Computed values

Calculations on P4S3I2 [Cm] with r2SCAN+D4 yield a total spin moment of 0.00 μB per formula unit.

With r²SCAN, we obtain for Zr12Co6Bi [Im-3] a total spin moment per formula unit of 0.00 μB.

Calculations on VSiO<sub>3</sub> [C2/c] with r2SCAN+U yield a net moment per formula unit of 0.00 μB.

Calculations on SrCo<sub>3</sub>Al<sub>2</sub> [P6/mmm] with vdW-DF (remark: another spin order may be lower) yield a magnetic moment of 1.96 μB per formula unit.

Calculations on CaPtF6 [R-3] with r2SCAN+U yield a total spin moment per formula unit of 0.00 μB.

Calculations on Nb<sub>2</sub>MoVO<sub>8</sub> [Pm] with PBEsol (remark: another spin order may be lower) yield a total spin moment of 1.66 μB per formula unit.

With HSE06, we obtain for Bi<sub>4</sub>O<sub>7</sub> [P-1] a net magnetic moment of 0.00 μB/formula unit.

Calculations on 1T-MnSe2 [P-3m1] with LDA yield a total magnetic moment of 2.30 μB per formula unit.